| formula | space group | method | result |
|---|---|---|---|
| Sr2Ru2GeSi | P4mm | r2SCAN | interband contribution to ε_2 at 3 eV 9.1; interband contribution to ε_2 at 5 eV 6.4 |
| ScMg8Pt6 | R-3 | r2SCAN | interband contribution to ε_2 at 0.5 eV 91; interband contribution to ε_2 at 0.75 eV 50; interband contribution to ε_2 at 1 eV 26; interband contribution to ε_2 at 1.25 eV 22; interband contribution to ε_2 at 1.5 eV 18; interband contribution to ε_2 at 2 eV 12 |
| Fe2CoRh | P4/mmm | r2SCAN | interband contribution to ε_2 at 3 eV 24; interband contribution to ε_2 at 5 eV 6.5 |
| Pd3PtB2 | Pm | r2SCAN | interband contribution to ε_2 at 3 eV 12; interband contribution to ε_2 at 5 eV 11 |
| MoRh2Zn | P4/mmm | r2SCAN | interband contribution to ε_2 at 0.5 eV 42; interband contribution to ε_2 at 0.75 eV 37; interband contribution to ε_2 at 1 eV 31; interband contribution to ε_2 at 1.25 eV 36; interband contribution to ε_2 at 1.5 eV 37; interband contribution to ε_2 at 2 eV 28 |
| RhIrAl4 | C2/m | r2SCAN | interband contribution to ε_2 at 3 eV 19; interband contribution to ε_2 at 5 eV 14 |
| In3Se2 | Fdd2 | r²SCAN+rVV10 | interband contribution to ε_2 at 0.5 eV 16; interband contribution to ε_2 at 0.75 eV 21; interband contribution to ε_2 at 1 eV 22; interband contribution to ε_2 at 1.25 eV 20; interband contribution to ε_2 at 1.5 eV 23; interband contribution to ε_2 at 2 eV 25 |
| Ti6IrCu | I4/mmm | r2SCAN | interband contribution to ε_2 at 0.5 eV 89; interband contribution to ε_2 at 0.75 eV 65; interband contribution to ε_2 at 1 eV 50; interband contribution to ε_2 at 1.25 eV 41; interband contribution to ε_2 at 1.5 eV 32; interband contribution to ε_2 at 2 eV 23 |
| Ti6Al2O | P-3m1 | r2SCAN | interband contribution to ε_2 at 0.5 eV 59; interband contribution to ε_2 at 0.75 eV 46; interband contribution to ε_2 at 1 eV 43; interband contribution to ε_2 at 1.25 eV 32; interband contribution to ε_2 at 1.5 eV 26; interband contribution to ε_2 at 2 eV 23 |
| SrMg9Ag2 | I4_1/amd | r2SCAN | interband contribution to ε_2 at 0.5 eV 109; interband contribution to ε_2 at 0.75 eV 72; interband contribution to ε_2 at 1 eV 54; interband contribution to ε_2 at 1.25 eV 38; interband contribution to ε_2 at 1.5 eV 27; interband contribution to ε_2 at 2 eV 14 |
| Ca2Ni3AuGe4 | P-4m2 | r2SCAN | interband contribution to ε_2 at 3 eV 7.1; interband contribution to ε_2 at 5 eV 7.5 |
| MoPd2Ge3 | Pmc2_1 | r2SCAN | interband contribution to ε_2 at 0.5 eV 29; interband contribution to ε_2 at 0.75 eV 20; interband contribution to ε_2 at 1 eV 20; interband contribution to ε_2 at 1.25 eV 24; interband contribution to ε_2 at 1.5 eV 22; interband contribution to ε_2 at 2 eV 21 |
| Mg4NbPd5 | P4/mmm | r2SCAN | interband contribution to ε_2 at 0.5 eV 86; interband contribution to ε_2 at 0.75 eV 56; interband contribution to ε_2 at 1 eV 40; interband contribution to ε_2 at 1.25 eV 24; interband contribution to ε_2 at 1.5 eV 17; interband contribution to ε_2 at 2 eV 16 |
| ScMoB4 | Immm | r2SCAN | interband contribution to ε_2 at 3 eV 12; interband contribution to ε_2 at 5 eV 9.9 |
| Zr2VMn3 | P6_3/mmc | r2SCAN | interband contribution to ε_2 at 3 eV 16; interband contribution to ε_2 at 5 eV 9.6 |
| TiAl2Si | I4/mmm | r2SCAN | interband contribution to ε_2 at 0.5 eV 12; interband contribution to ε_2 at 0.75 eV 21; interband contribution to ε_2 at 1 eV 37; interband contribution to ε_2 at 1.25 eV 43; interband contribution to ε_2 at 1.5 eV 29; interband contribution to ε_2 at 2 eV 34 |
| Cu4Au5Ge | P4/mmm | r2SCAN | interband contribution to ε_2 at 3 eV 8.6; interband contribution to ε_2 at 5 eV 5.2 |
| LaAu12Al6 | R-3m | r2SCAN | interband contribution to ε_2 at 3 eV 8.0; interband contribution to ε_2 at 5 eV 4.6 |
| LuNiH4 | Cmcm | r2SCAN | interband contribution to ε_2 at 0.5 eV 8.3; interband contribution to ε_2 at 0.75 eV 13; interband contribution to ε_2 at 1 eV 12; interband contribution to ε_2 at 1.25 eV 10; interband contribution to ε_2 at 1.5 eV 9.6; interband contribution to ε_2 at 2 eV 5.2 |
| Co2GaGe | P4/mmm | r2SCAN | interband contribution to ε_2 at 3 eV 8.7; interband contribution to ε_2 at 5 eV 13 |
| Pd7Cu4Zn | P-3m1 | r2SCAN | interband contribution to ε_2 at 0.5 eV 88; interband contribution to ε_2 at 0.75 eV 54; interband contribution to ε_2 at 1 eV 40; interband contribution to ε_2 at 1.25 eV 32; interband contribution to ε_2 at 1.5 eV 26; interband contribution to ε_2 at 2 eV 17 |
| Nb6AlSb | Pm-3 | r2SCAN | interband contribution to ε_2 at 3 eV 22; interband contribution to ε_2 at 5 eV 11 |
| CuAu5 | Cmmm | r2SCAN | interband contribution to ε_2 at 0.5 eV 57; interband contribution to ε_2 at 0.75 eV 15; interband contribution to ε_2 at 1 eV 6.2; interband contribution to ε_2 at 1.25 eV 3.0; interband contribution to ε_2 at 1.5 eV 1.6; interband contribution to ε_2 at 2 eV 4.6 |
| Zr3PdPt2In2Ga | Amm2 | r2SCAN | interband contribution to ε_2 at 3 eV 15; interband contribution to ε_2 at 5 eV 11 |
| YAuGa | P-6m2 | r2SCAN | interband contribution to ε_2 at 3 eV 8.2; interband contribution to ε_2 at 5 eV 8.6 |
| BaTi2Nb2O6 | P4/mmm | r²SCAN+U | interband contribution to ε_2 at 0.5 eV 12; interband contribution to ε_2 at 0.75 eV 16; interband contribution to ε_2 at 1 eV 9.3; interband contribution to ε_2 at 1.25 eV 7.9; interband contribution to ε_2 at 1.5 eV 6.9; interband contribution to ε_2 at 2 eV 12 |
| ZrPdAuZn | F-43m | r2SCAN | interband contribution to ε_2 at 0.5 eV 101; interband contribution to ε_2 at 0.75 eV 50; interband contribution to ε_2 at 1 eV 23; interband contribution to ε_2 at 1.25 eV 14; interband contribution to ε_2 at 1.5 eV 10; interband contribution to ε_2 at 2 eV 9.1 |
| Hf2ZrSn | P4/mmm | r2SCAN | interband contribution to ε_2 at 0.5 eV 69; interband contribution to ε_2 at 0.75 eV 52; interband contribution to ε_2 at 1 eV 45; interband contribution to ε_2 at 1.25 eV 37; interband contribution to ε_2 at 1.5 eV 30; interband contribution to ε_2 at 2 eV 12 |
| Ag6ZnIn | R-3 | r2SCAN | interband contribution to ε_2 at 3 eV 4.1; interband contribution to ε_2 at 5 eV 3.0 |
| PaCu2Sn | P63/mmc | r2SCAN | interband contribution to ε_2 at 0.5 eV 56; interband contribution to ε_2 at 0.75 eV 35; interband contribution to ε_2 at 1 eV 29; interband contribution to ε_2 at 1.25 eV 30; interband contribution to ε_2 at 1.5 eV 32; interband contribution to ε_2 at 2 eV 21 |
| ZrFe4B2 | P4_2/mnm | r2SCAN | interband contribution to ε_2 at 3 eV 14; interband contribution to ε_2 at 5 eV 8.7 |
| Sc2Ni3 | Immm | r2SCAN | interband contribution to ε_2 at 0.5 eV 53; interband contribution to ε_2 at 0.75 eV 36; interband contribution to ε_2 at 1 eV 28; interband contribution to ε_2 at 1.25 eV 29; interband contribution to ε_2 at 1.5 eV 30; interband contribution to ε_2 at 2 eV 23 |